{"formula": "rock-salt rubidium chloride", "xc": "PBE", "magnetization M [Bohr magnetons per atom]": 0.00}
{"formula": "Ba2NiRhBr", "sg": "P-6m2", "xc": "r2SCAN+rVV10", "magnetization M [Bohr magnetons per atom]": 0.00}
{"formula": "MgZrSb2O8", "sg": "P2", "xc": "r2SCAN", "magnetization M [Bohr magnetons per atom]": 0.00}
{"formula": "lead titanate", "sg": "P4mm", "xc": "LDA", "magnetization M [Bohr magnetons per atom]": 0.00}
{"formula": "CsBO2", "sg": "Cmc21", "xc": "r2SCAN+rVV10", "magnetization M [Bohr magnetons per atom]": 0.00}
{"formula": "copper(I) bromide-IV", "sg": "P4/nmm", "xc": "r2SCAN+rVV10", "magnetization M [Bohr magnetons per atom]": 0.00}
{"formula": "RbMnVS4", "sg": "I-4", "xc": "PBE", "magnetization M [Bohr magnetons per atom]": 0.00}
{"formula": "KLuBeS3", "sg": "Cmcm", "xc": "r2SCAN+rVV10", "magnetization M [Bohr magnetons per atom]": 0.00}
{"formula": "PbSnGe2Te4", "sg": "R3m", "xc": "r2SCAN+rVV10", "magnetization M [Bohr magnetons per atom]": 0.00}
{"formula": "barium hexafluoronickelate(IV)", "sg": "R-3m", "xc": "r2SCAN+U", "magnetization M [Bohr magnetons per atom]": 0.00}
{"formula": "ZnFe3O6", "sg": "R-3", "xc": "r2SCAN+U", "magnetization M [Bohr magnetons per atom]": 0.40}
{"formula": "CoPdNi", "sg": "P3m1", "case": "(11-20) surface, 3.9 Å film", "xc": "vdW-DF2", "magnetization M [Bohr magnetons per atom]": 1.00}
{"formula": "titanium dioxide", "sg": "I4/mmm", "xc": "r2SCAN", "magnetization M [Bohr magnetons per atom]": 0.00}
{"formula": "PuZn2", "sg": "Fd-3m", "xc": "r2SCAN", "magnetization M [Bohr magnetons per atom]": 0.00}
{"formula": "Cs2Te2S", "sg": "P21", "xc": "r2SCAN+rVV10", "magnetization M [Bohr magnetons per atom]": 0.00}
{"formula": "V2OsBeP2", "sg": "P-4m2", "xc": "r2SCAN+rVV10", "magnetization M [Bohr magnetons per atom]": 0.00}
{"formula": "BiTeI6", "sg": "R3", "xc": "rev-vdW-DF2", "magnetization M [Bohr magnetons per atom]": 0.12}
{"formula": "Ac2Cu", "sg": "I4/mmm", "xc": "PBE", "magnetization M [Bohr magnetons per atom]": 0.00}
{"formula": "SrCuThPS2", "sg": "Cmcm", "xc": "r2SCAN+rVV10", "magnetization M [Bohr magnetons per atom]": 0.00}
{"formula": "Bi2FeAlO6", "sg": "P21/c", "xc": "r2SCAN+U", "magnetization M [Bohr magnetons per atom]": 0.00}
{"formula": "NiTi3N4", "sg": "P21/m", "xc": "r2SCAN", "remark": "the magnetic order is undecided", "magnetization M [Bohr magnetons per atom]": 0.00}
{"formula": "NaNi2TeO6", "sg": "P1", "xc": "r2SCAN+rVV10", "magnetization M [Bohr magnetons per atom]": 0.00}
{"formula": "ScZn12", "sg": "I4/mmm", "xc": "r2SCAN+rVV10", "magnetization M [Bohr magnetons per atom]": 0.00}
{"formula": "CsCuTe", "sg": "P63/mmc", "xc": "HSEsol", "magnetization M [Bohr magnetons per atom]": 0.00}